Calculated properties

A missing S atom in monoclinic Cu2Ga2TeS3 (C2) (site 4c at 0.25 0.28 0.75) was studied in r2SCAN with HSE06 band edges (remark: further charges may be stable), where its transition level ε(0/1−) measured from the VBM equals 1.36 eV, its transition level ε(0/1−) measured down from the CBM equals 0.41 eV, its transition level ε(1−/2−) measured from the VBM equals 1.42 eV and its transition level ε(1−/2−) measured down from the CBM equals 0.35 eV.

tetragonal Co5Rh4Be3 (P4/mmm) (double counting: fixed, bands: r2scan, kelvin: 600) was studied in r2SCAN+DMFT at 600 K with a fixed double counting, paramagnetic, where its band gap of the paramagnetic state from DMFT equals 0.0 eV.

Within r2SCAN+rVV10, monoclinic Na2CeYSe4 (P2/m) is found to have a magnetic moment at the Ce site of 1.01 μB.

Within DFT (r2SCAN), HfNiB3 (Cmcm) is found to have a Ni quadrupolar coupling constant CQ (absolute value) of 6.72 MHz and a position of the highest-frequency peak in the nickel NQR spectrum of 3.64 MHz.

orthorhombic Al3In3P2N3Sb (Pmm2) was studied in OFR2, where its enthalpy of formation equals -0.31 eV per atom.

Within r2SCAN+rVV10, orthorhombic Ba5Ge2Te2 (Cmce) is found to have a principal EFG component Vzz at the Ge site of 13.3 ×10²¹ V/m², a Ge-site field-gradient asymmetry parameter of 0.07, a Ge quadrupolar coupling constant CQ (absolute value) of 62.9 MHz, a position of the highest-frequency peak in the germanium NQR spectrum of 10.5 MHz, a principal EFG component Vzz at the Te site of 1.97 ×10²¹ V/m² and a Te-site field-gradient asymmetry parameter of 0.34.

tetragonal CaCoAgGe (P4/nmm) was studied in DFT (r2SCAN), where its hyperbolic bandwidth equals 0.00 eV and its mean interband ε″ (800–2500 nm) equals 27.

Within r2SCAN+rVV10, tetragonal SrAl2Te4 (I422) (at 600 K) is found to have a median vg of heat-carrying phonons along the direction of lowest κ of 1.2 km s⁻¹ and a median heat-carrier lifetime in the least thermally conductive direction of 5.6 ps.

Within DFT (r2SCAN), trigonal PbCrTcO6 (P312) is found to have a distance to the convex hull of 79 meV per atom, an E_coh per atom of 4.97 eV per atom, a ρ of 6.40 g cm⁻³ and a spin-orbit-corrected formation energy per atom of -1.643 eV per atom.

Within HSE06 + spin-orbit coupling, orthorhombic Ba2ZnBiSb (Cmc21) is found to have an undoped thermopower at 300 K with ∇T along a of 126 μV/K, an undoped thermopower at 600 K with ∇T along a of 60 μV/K, an intrinsic Seebeck coefficient along the b axis at 600 K of -115 μV/K and an intrinsic Seebeck coefficient along the b axis at 900 K of -28 μV/K.

Within DFT (r2SCAN), ZnAlRhO4 (Imma) is found to have a shear elastic modulus of 87 GPa and a Young's modulus E of 228 GPa.

Within Boltzmann equation in r2SCAN, La2SnSe (I41/amd) (remark: without scattering by electrons; metallic, and in good metals electrons carry most of the heat; the lattice part leaves out scattering by electrons, so may be too high) is found to have a lattice thermal conductivity anisotropy κ_max/κ_min at 300 K (r2SCAN) of 1.29, a smallest principal value of the lattice thermal conductivity tensor at 300 K calculated with the r²SCAN functional of 8.37 W/m-K and an orientation-averaged phonon thermal conductivity at 300 K from r²SCAN Boltzmann transport calculations of 9.98 W/m-K.

Within DFT (r2SCAN), tetragonal MgZn2Al2 (I4/mmm) is found to have a CIE L* of 87, a CIE a* of 2, a color parameter b* of -6 and a CIELAB chroma C* of 6.

the tetragonal WRe3 (111) surface (P42/mmc) was studied in DFT (r2SCAN), where its work function Φ equals 4.44 eV.

Within DFT (r2SCAN), ThCr2Si2-type BaRh2As2 is found to have a Tc (μ* = 0.10) of 1.9 K and a Tc (μ* = 0.16) of 0.60 K.

tetragonal CsSrBr2Cl (P4/mmm) was studied in r2SCAN+rVV10, where its in-plane (ab) hole effective mass equals 1.3 m_e.